When Pm-3m NiAl(110) on Fm-3m MnO(100) is calculated with r2SCAN+rVV10, the shortest distance across is 1.88 Å and the interface dipole is 1.47 eV. When Li2TlAsBr6 in R-3 is calculated with r2SCAN+rVV10, the electron density of states mass is 2.1 m_e, the effective density of conduction states at 300 K is 7.4e+19 per cm³, the distance to the next conduction band is 0.14 eV, the hole mass is 0.58 m_e, the hole density of states mass is 0.55 m_e and the effective density of valence states at 300 K is 1e+19 per cm³. When Zn2NiTeO6 in C2/c is calculated with r2SCAN+U and HSE06, the strongest infrared line is 425 cm-1, the strongest infrared line's intensity is 983 km/mol, the total infrared intensity is 5901 km/mol and the highest polar longitudinal frequency is 764 cm-1. We ran the study of doping limits (r2SCAN+rVV10, against HSE06's band edges) on AgZn2InTe4 (silver zinc indium telluride) in I-42m and found that its n-type doping limit below the conduction-band bottom is 0.561 eV and its p-type doping limit above the valence-band top is 0.25 eV. We ran r2SCAN+rVV10 on non-crystalline Zn0.6Mg0.21Ga0.11In0.08O1.095 (remark: a learned potential made the glass) and found that its density is 5.084 g/cm³, its Young's modulus is 102.331 GPa, its mean coordination of the cations is 4.329, its mean bond length is 1.990 Å and its formation energy is -1.884 eV/atom. We ran DFT (r2SCAN) on the Ti-Ta-Cr compound TiTa14Cr in Cmmm and found that its magnetisation is 0.004 T and its spin polarisation at Fermi level is -5 %. We ran r2SCAN+rVV10 on GaAlB3N5 in R3m (pressure: 5 GPa) and found that its theoretical band gap is 2.82 eV. When the Zr-Ir-Cu-Al compound Zr3IrCu2Al3 in P-62m is calculated with DFT (r2SCAN), the states at Fermi level with spin-orbit coupling is 0.74 per eV per atom and the cohesive energy with spin-orbit coupling is 5.30 eV/atom.